First-principles data

BaRhCoAs2 in I-4m2
functional: r²SCAN+rVV10
mean density of states in a window of roughly ±0.2 eV centred on E_F: 0.769 states/eV per atom

Sn2PbHg3Rb6(001) slab in Cmcm
functional: r²SCAN+rVV10
γ_surf: 0.12 J m-2

Ga3CoY2 in Cm
functional: DFT-PBEsol
bulk modulus B: 92 GPa

trippkeite copper(II) metaarsenite
functional: DFT-r2SCAN
site-projected magnetic moment of Cu: 0.69 μ_B